Computed values

Within GGA-PBEsol, CsBaAsP6 in P21, No. 4 is found to have a density of 3.24 g/cm³.
When LiAlSi2O6 (C2/c) is measured, the density is 3.18 g/cm³ (spodumene, single crystal). Within r2SCAN meta-GGA, spodumene (LiAlSi2O6) is found to have a density of 3.17 g/cm³ and a cohesive energy of 6.18 eV/atom.
the indium gallium selenide InGaSe3 in Cc, No. 9 was studied in r2SCAN+rVV10, where its density equals 5.23 g/cm³, its energy above competing phases equals 17 meV/atom and its cohesive energy equals 3.43 eV/atom.
Within r2SCAN+rVV10, Na2(OH)2·3H2O in P2, No. 3 is found to have a density of 1.74 g/cm³, an energy above competing phases of 34 meV/atom and a cohesive energy of 3.57 eV/atom.